Computed values

| Crystal | Space group | Case | Functional | Remark | Result |
|---|---|---|---|---|---|
| Y7Co2S2 | Imm2 | - | r2SCAN | - | density of electronic states at εF 0.58 per eV per atom |
| Na2La2Ti3O10 | I4/mmm | electrons | HSE06 + spin-orbit coupling | - | largest ratio of power factor to scattering time at 300 K 4.1 ×10¹⁰ W/(m K² s); largest ratio of power factor to scattering time at 600 K 7.9 ×10¹⁰ W/(m K² s); largest ratio of power factor to scattering time at 900 K 11 ×10¹⁰ W/(m K² s) |
| orthorhombic TaCuRb2Se4 | Fddd | V_Se | r2SCAN+rVV10 with HSE06 band edges | further charges may be stable | emission linewidth at 300 K for electron capture by the +1 charge state 0.42 eV |
| Hg2GeTe4 | I-4 | (100) surface | r2SCAN | - | E_surf 0.3 J m-2 |
| hexagonal TaPbSe2 | P-6m2 | - | r2SCAN | - | selenium 4p band centre (filled states only, Fermi level at zero) -3.72 eV |
| orthorhombic Cu2LiO3 | Pmmn | - | r2SCAN | - | L* 68; color coordinate a* -1; CIE b* -4; C* 4 |
| monoclinic TlRb3Cl6 | P21/c | - | r2SCAN+rVV10 | - | ΔE_hull 0.0 meV atom⁻¹; E_coh per atom 3.10 eV/atom; mass per unit volume 3.65 g cm⁻³; formation energy with SOC -1.818 eV/atom |
| hexagonal GaFeNd3S7 | P63 | - | r2SCAN shifted to the HSE06 gap | 4f levels left out | calculated blueshift of the absorption onset from the bandgap 0.88 eV; lowest photon energy with direct absorption coefficient α_dir ≥ 10 μm⁻¹ 3.68 eV; direct absorption coefficient at 589 nm 0.00 per μm; ideal solar conversion efficiency of a 0.5 micron thick PV cell without phonon-assisted absorption 2.6 % |
| NiTe2–1L-phosphorene interface | - | - | r2SCAN+rVV10 | - | unrelaxed W_sep 0.349 J m-2; height of the monolayer above the substrate surface 3.39 angstrom; WF of the contact 4.66 eV; vacuum level shift on adding the 2D layer 0.0501 eV |
| NdMoO4Cl | Pbam | - | r2SCAN shifted to the HSE06 gap | - | zero-frequency electronic refractive index 1.92; electronic contribution to the dielectric constant 3.71; index of refraction n for 589 nm light 1.97; birefringence in the long-wavelength limit 0.119; optical birefringence at 589 nm 0.131; Abbe value 29 |
| BeAs2 | C2/c | holes | r2SCAN + spin-orbit coupling | The undoped crystal's own electrons and holes change the coefficient by 10 μV/K or more up to 10¹⁸ per cm³ at 600 K and up to 10¹⁹ at 900 K, and the second set's often at heavier doping and lower temperature too. Those values hang on the gap, and on giving electrons and holes the same relaxation time. r2SCAN usually makes a gap too narrow. HSE06 gives these bands a gap of 0.92 eV | maximum power factor divided by relaxation time at 300 K with a Seebeck coefficient magnitude of at least 100 μV/K 5.1 ×10¹⁰ W/(m K² s); maximum power factor divided by relaxation time at 600 K with a Seebeck coefficient magnitude of at least 100 μV/K 27 ×10¹⁰ W/(m K² s) |
| monoclinic Cr2CaBa2F14 | P2/c | - | r2SCAN+U | - | average atomic basin volume of barium from Bader analysis 23.6 Å³; average atomic basin volume of calcium from Bader analysis 12.9 Å³; average atomic basin volume of chromium from Bader analysis 6.4 Å³; average atomic basin volume of fluorine from Bader analysis 14.6 Å³ |
| V4FeRh | P4/mmm | - | r2SCAN | - | 3d-projected local density of states at the Fermi level per eV per vanadium atom 0.87; 3d-projected local density of states at the Fermi level per eV per iron atom 0.23; 4d-projected local density of states at the Fermi level per eV per rhodium atom 0.42 |
| rhombohedral KSeH | R3m | - | r2SCAN+rVV10 | - | bulk elastic modulus 16 GPa |
| tetragonal Al16Ni3Hf4 | P4/mmm | - | r2SCAN | - | electric field gradient Vzz at Hf 7.93 ×10²¹ V/m²; asymmetry parameter of the electric field gradient at Hf 0.33; Hf quadrupolar coupling magnitude 646 MHz; highest ν_NQR(Hf) 137 MHz |
| tetragonal CdHgSe2 | P-4m2 | - | r2SCAN+rVV10 | - | magnetization M 0.0 μB per atom |
| orthorhombic ScCuBaTeSe2 | Cmcm | - | HSE06 + spin-orbit coupling | - | S (undoped, 600 K) 175 uV/K; S (undoped, 900 K) 98 uV/K |
| tetragonal Sn5Ga3 | P4/mmm | - | r2SCAN | - | DOS at the Fermi level (SOC included) 0.52 per eV per atom |
| Cu on BP (110) | - | - | r2SCAN with HSE06 band edges | this method failed a lab check: a barrier's change between two contacts on one III–V crystal; this method failed a lab check: a barrier's change between two nitrides or other such compounds on Si or Ge | Schottky barrier to the conduction band 1.26 eV; Schottky barrier to the valence band 0.685 eV |
| triclinic H3Sn2PCO3Cl2 | P-1 | - | r2SCAN+rVV10 | - | unit-cell edge length a 4.699 angstrom; unit-cell parameter b 6.059 angstrom; lattice constant c 13.56 angstrom |
| hexagonal BeRh36Ni23La12 | P-6m2 | - | PBEsol | - | mass per unit volume 9.93 g cm⁻³; energy above the convex hull of competing phases 16 meV atom⁻¹; DOS(EF) 0.98 per eV per atom |
| trigonal PtSn2ZrS8 | P3m1 | - | r2SCAN+rVV10 | - | CBM effective mass 0.66 m₀ |
| 1T-FeI2 | - | r2SCAN+U+rVV10 relaxed structure | G₀W₀@r2SCAN+U with spin-orbit coupling | - | calculated Eg 2.6 eV |
| rhombohedral TiZr3Sc3N8 | R-3m | - | r2SCAN | - | shear elastic modulus 161 GPa; tensile modulus 388 GPa; Poisson's ratio ν 0.20; mass per unit volume 5.23 g cm⁻³; bulk modulus of elasticity 218 GPa; AU 0.02 |
| trigonal Cu2LaBS4 | P3121 | (01-13) slab | r2SCAN | perhaps lowered by a distortion | E_surf 0.7 J m-2 |
| Fe(IO3)3 | P63 | (10-10) surface, ending in O over O, I and O, from the bulk band edges | HSE06 | - | VBM depth below vacuum 9.2 eV |
| monoclinic Pd2Ni2TiZrHfAs4 | Pm | - | r2SCAN | - | Zr quadrupolar coupling magnitude 23.6 MHz; highest ν_NQR(Zr) 6.45 MHz; electric field gradient Vzz at Ti -0.89 ×10²¹ V/m²; asymmetry parameter of the electric field gradient at Ti 0.91; Ti quadrupolar coupling magnitude 5.30 MHz; highest ν_NQR(Ti) 1.03 MHz |
| monoclinic Al10PtBa3O20 | C2/m | - | r2SCAN | without LO-TO splitting | highest Γ-point phonon frequency 939 cm^-1 |
| Ca2ScNbO6 | P21/c | - | r2SCAN, of the electrons alone, at long wavelengths | - | birefringence Δn 0.021; refr. index 2.129 |
| BaIn2O4 | P21/m | - | r2SCAN | - | electric field gradient Vzz at Ba -5.58 ×10²¹ V/m²; asymmetry parameter of the electric field gradient at Ba 0.82; Ba quadrupolar coupling magnitude 31.9 MHz; highest ν_NQR(Ba) 17.6 MHz |
| trigonal MnZn4Se5 | P3m1 | - | HSE06 | - | calculated minimum vertical gap between the valence and conduction bands 2.34 eV |
| C2/c Ta2O5(111) on R-3m BaNiF6(10-10) | - | - | r2SCAN+rVV10 | - | W_sep 0.759 J m-2; shortest interatomic distance across the interface 2.18 angstrom; interfacial dipole energy 0.164 eV |